La0.5Y0.5ScO3/BaTiO3 on La0.5Y0.5ScO3(001)
functional: a dielectric-dependent hybrid+SOC
ΔEv (La0.5Y0.5ScO3 relative to BaTiO3): -0.324 eV
calculated bandgap of La0.5Y0.5ScO3: 6.313 eV
calculated bandgap of BaTiO3: 3.183 eV

CdHg2STe2 (space group Cmc21, #36)
functional: r2SCAN+rVV10
avg. Bader charge (Hg): 0.28 e
avg. Bader charge (Cd): 0.78 e
avg. Bader charge (Te): -0.29 e
avg. Bader charge (S): -0.76 e

C4H10HgS2 (space group C2/c, #15)
functional: r2SCAN+rVV10
m*_DOS (electrons): 3.0 m_0
electron effective density of states (Nc) at 300 K: 1.3e+20 per cm³
gap to the next-higher conduction band: 0.00 eV
mh*: 2.2 m_0
effective hole mass for density of states calculations: 6.5 m_0
effective valence band density of states (300 K): 4.1e+20 per cm³

Bi2O6Se (space group Ccce, #68), (011)-oriented surface, outermost layer O, subsurface Bi
functional: r²SCAN
surface energy: 0.3 J/m²

Cu2Sc5 (space group C2/c, #15)
functional: r²SCAN
number of interstitial electrons per formula unit: 0.40

MnNa2S6V2 (space group C2/m, #12)
functional: r²SCAN
ΔHf: -1.2 eV per atom

CN4Si2 (space group Aea2, #41), free holes
functional: HSE06+SOC
largest ratio of power factor to scattering time at 300 K: 16 ×10¹⁰ W/(m K² s)
largest ratio of power factor to scattering time at 600 K: 28 ×10¹⁰ W/(m K² s)
largest ratio of power factor to scattering time at 900 K: 32 ×10¹⁰ W/(m K² s)

C2Ta3 (space group R-3m, #166)
functional: HISS+SOC
calculated band gap Eg: 0.0 eV

Cu4HfTi (space group Cmmm, #65)
functional: r²SCAN
shear modulus G: 37.6 GPa
modulus of elasticity: 104 GPa
Poisson ratio (ν): 0.38
theoretical density: 9.45 g/cc
B: 148 GPa
universal anisotropic index: 19

BaAg2TeSe4 (space group I222)
functional: r2SCAN+rVV10
distance between the nearest silver and selenium atoms: 2.57 Å
distance between the nearest tellurium and selenium atoms: 2.70 Å
distance between the nearest barium and selenium atoms: 3.40 Å

Ca6Mg7 (space group R-3m)
functional: r²SCAN
orbital-resolved DOS at EF for Ca 3d (eV⁻¹ per Ca atom): 0.80

Fm-3m NbN(100) on Fm-3m NaF(100)
functional: r2SCAN+rVV10 with HSE06 band edges
remark: this method failed a lab check: a barrier's change between two metals on one substrate
ΦBn: 1.04 eV
ΦBp: 7.79 eV

Bi2S2Se (space group R-3m, #166)
functional: rVV10
lowest ω_opt(Γ) (< 0 if imaginary): 41.48 cm^-1

BiCSiY4 (space group Cmcm, #63)
functional: r²SCAN
normalized first moment of the occupied Bi 6s projected density of states about EF: -11.77 eV
6p orbital population per Bi atom (occupied states): 3.8
normalized first moment of the occupied Bi 6p projected density of states about EF: -3.31 eV

Ga3PtSc2 (space group Pmm2, #25)
functional: r²SCAN
Fermi-level density of states: 0.48 per eV per atom

Br2F4IrTl2 (space group C2/m, #12)
functional: r2SCAN+rVV10 shifted to the HSE06 gap
calculated absorption onset energy minus bandgap: 0.14 eV
direct-transition absorption onset at α = 10 × 10⁴ cm⁻¹: 4.17 eV
direct contribution to the absorption coefficient at 589 nm: 3.5 per μm
maximum theoretical PV efficiency for a 0.5-micrometer-thick absorber (direct absorption only): 21.7 %

KTa0.75Nb0.25O3/Ba0.5Pb0.5TiO3 interface on SrTiO3(001)
functional: a dielectric-dependent hybrid+SOC
remark: this method failed a lab check: barrier for electrons
ΔEc (Ba0.5Pb0.5TiO3 relative to KTa0.75Nb0.25O3): 0.119 eV

Ca2Os3B5 (space group C2)
functional: r²SCAN
imaginary part of the interband dielectric function at 0.5 eV: 24
imaginary part of the interband dielectric function at 0.75 eV: 17
imaginary part of the interband dielectric function at 1 eV: 14
imaginary part of the interband dielectric function at 1.25 eV: 12
imaginary part of the interband dielectric function at 1.5 eV: 12
imaginary part of the interband dielectric function at 2 eV: 11

RhPt6Cu (space group C2/m)
functional: r²SCAN
average volume of rhodium atoms by Bader partitioning: 13.4 Å^3
average volume of platinum atoms by Bader partitioning: 15.7 Å^3
average volume of copper atoms by Bader partitioning: 10.0 Å^3

B7Mn4Nb3 (space group Cmcm, #63)
functional: r²SCAN
ΔHf: -0.6 eV per atom

Cl2PuS2 (space group C2/m, #12)
functional: r2SCAN+rVV10
Vzz(Cl): -4.05 ×10²¹ V/m²
asymmetry parameter of the electric field gradient at Cl: 0.97
magnitude of e²qQ/h at the Cl site: 8.00 MHz
highest Cl NQR frequency: 4.58 MHz

ZrCoRuGa (space group F-43m)
functional: r²SCAN
Pugh's ratio B/G: 1.76
longitudinal speed of sound: 5.65 km s⁻¹
transverse speed of sound: 3.21 km s⁻¹
average sound velocity: 3.57 km s⁻¹
Debye temperature θD: 436 K
minimum lattice thermal conductivity κ_min: 1.1 W/(m K)

C12H10CdN2O4 (space group I4122, #98)
functional: r2SCAN+rVV10 shifted to the HSE06 gap
direct-transition absorption onset at α = 1 × 10⁴ cm⁻¹: 4.27 eV
calculated absorption onset energy minus bandgap: 0.25 eV
direct-transition absorption onset at α = 10 × 10⁴ cm⁻¹: 5.04 eV
direct contribution to the absorption coefficient at 589 nm: 0.00 per μm
maximum theoretical PV efficiency for a 0.5-micrometer-thick absorber (direct absorption only): 0.0 %

CoSiY (space group P4/nmm, #129)
functional: r2SCAN+SOC
orbital moment μL of Co for spins parallel to the c axis: 0.037 μB

Al4IrRhY2 (space group Amm2, #38)
functional: r²SCAN
shear modulus G: 45.8 GPa
modulus of elasticity: 119 GPa
Poisson ratio (ν): 0.30
theoretical density: 6.36 g/cc
B: 94.3 GPa
universal anisotropic index: 0.94

Mn3Rh4Si (space group I4/mmm, #139)
functional: r²SCAN
real part of the dielectric function at 633 nm: 0.20
absorptive part ε2 of the complex permittivity for 633 nm light: 20

Cl6PbRbTb (space group P-31c, #163)
functional: r2SCAN+rVV10 shifted to the HSE06 gap
refractive index for 589 nm light polarised normal to the c axis: 1.80
refractive index n in the crystallographic c direction at λ = 589 nm: 1.75

O4SmTa (space group P2/c, #13)
functional: r²SCAN
high-frequency relative permittivity: 4.33
phonon contribution to the static permittivity: 10.8
refractive index n: 2.08
birefringence Δn: 0.105
reflectance in the transparent region below the gap: 0.123
electronic polarizability: 9.67 Å³ per formula unit

S4Sc2Sr (space group Pnma, #62), (001)-oriented surface, outermost layer S, subsurface Sr, from the bulk band edges
functional: r²SCAN
valence band maximum below the vacuum level: 5.8 eV

Mo2PtRh (space group Cmmm, #65)
functional: r²SCAN
calculated band gap Eg: 0.0 eV

Ga2LaMg5 (space group Immm, #71)
functional: r²SCAN
stiffness coefficient c11: 82.7 GPa
stiffness coefficient c12: 23.7 GPa
stiffness coefficient c13: 41.5 GPa
stiffness coefficient c22: 108 GPa
stiffness coefficient c23: 13.5 GPa
stiffness coefficient c33: 103 GPa

F6KLiW (space group C2/c, #15)
functional: r2SCAN+U
VBM offset between the two spin channels: 3.67 eV
conduction band edge splitting ΔEc between spin channels: 1.01 eV